Computed values

## MnLuO₃ in Pnma, #62
r2SCAN+U results
absolute value of the nuclear quadrupole coupling constant of manganese: 9.14 MHz
highest Mn NQR frequency: 2.66 MHz

## Nb₇TaLi₈O₂₄ in R3, #146
G0W0@r2SCAN, with spin-orbit coupling where it matters, at 300 K results
DOS mass of holes mdh from G0W0 quasiparticle bands: 4.83 mₑ

## UPdTlSe₃ in Cmcm, #63
r2SCAN+rVV10 results
E_hull: 0.0 meV per atom
cohesive energy: 4.48 eV atom⁻¹
mass density: 8.66 g cm⁻³
ΔHf (incl. SOC): -0.982 eV atom⁻¹

## B2 AlPd in Pm-3m, #221, (001)-plane biaxial strain: +1.6%, cell clamped out of plane
LAK results
D(E) averaged from about 0.2 eV below to about 0.2 eV above EF: 0.315 states/eV per atom
average electron speed at the Fermi level: 10.76 10⁵ m/s
strain energy Es: 6.631 meV per atom
average in-plane stress (tensile positive): 4.427 GPa